According to r²SCAN and r²SCAN+rVV10, BaCu2GeSe4 (P3121) has an ε(0) of 11.8.
According to PET-OMat-S (machine-learned potential), InGa3P4 (No. 6) (at 3 gigapascals) has a lowest optical-branch frequency at the BZ center (negative for an imaginary mode) of 49.84 cm-1.
According to DFT-r2SCAN, Zr3WN6 (Ibca) has a ρ of 7.20 g cm⁻³ and a cohesive energy Ec of 6.77 eV per atom.
At the DFT-r2SCAN level, Ni3PtSi2 (No. 99) shows a shear modulus of 69.1 GPa, a modulus of elasticity of 187 GPa, a Poisson coefficient of 0.36, a ρ of 9.85 g cm⁻³, a bulk modulus of 215 GPa and a universal anisotropy factor AU of 0.72.
According to DFT-r2SCAN, La2Rh2Sb (No. 127) has a La 5d partial density of states at the Fermi level per eV per La atom of 0.45, a La 4f partial density of states at the Fermi level per eV per La atom of 0.089, a Rh 4d partial density of states at the Fermi level per eV per Rh atom of 0.48, a Sb 5s partial density of states at the Fermi level per eV per Sb atom of 0.034 and a Sb 5p partial density of states at the Fermi level per eV per Sb atom of 0.65.
At the DFT-HSE06 level, CsKCaBrI3 (No. 44) (remark: without LO-TO splitting) shows a maximum zone-center phonon frequency (no LO-TO splitting) of 210 cm-1.
At the r²SCAN+rVV10 shifted to the HSE06 gap level, LaIn2AlS6 (No. 15) shows a n(0) of 2.37, an ε_inf of 5.60, a refractive index at 589 nm of 2.51, a long-wavelength Δn of 0.066, a birefringence at 589 nm of 0.057 and a constringence of 12.
As measured, C (diamond, Fd-3m) has a formation enthalpy of 1.9 kJ/mol (298 K). According to r²SCAN+rVV10, rhombohedral graphite (C) (R-3m) has an enthalpy of formation of 0.00 eV per atom.
According to r²SCAN shifted to the HSE06 gap, Li4Pa3S8 (No. 5) has a calculated absorption onset relative to the band gap of 0.02 eV, an absorption threshold for vertical transitions at α = 10 μm⁻¹ of 2.50 eV, a direct absorption coefficient at 589 nm of 3.6 per μm and an ideal solar cell efficiency for a 0.5 μm thick absorber with direct absorption only of 21.5 %.
At the r²SCAN+SOC level, LaPdGeP (P4/nmm) shows a calculated band-gap energy of 0.00 eV.
At the PET-OMAD-S (machine-learned potential) level, SrGaAlS4 (P4/nbm) shows a mean atomic volume of 22.9 Å³/atom.
According to PBE0, a Va(O) center in zircon (ZrSiO4) has a metastable (1+/2+) thermodynamic transition level above the valence band edge of 4.09 eV and a metastable (0/1+) thermodynamic transition level above the valence band edge of 3.42 eV.